Within rVV10, HfV2SnS8 [P2/m] is found to have an average Hf-site bond length (6 nearest neighbors) of 2.553 Å.